DFT results

Task: estimate the r2SCAN+rVV10 result for Tb2O2Te(101) grown on TiO2(110) (P4_2/mnm).
Answer: ideal work of separation 0.994 J/m², smallest cross-interface atomic separation 2.30 Å and interface dipole barrier -1.78 eV

Q: What does HSE06 + spin-orbit coupling give for electrons in SnO (Cmce)?
A: The thermopower at 300 K for a doping level of 1e+18 cm⁻³ is -478 uV/K, the thermopower at 300 K for a doping level of 1e+19 cm⁻³ is -283 uV/K, the thermopower at 300 K for a doping level of 1e+20 cm⁻³ is -112 uV/K and the thermopower at 300 K for a doping level of 1e+21 cm⁻³ is -30 uV/K.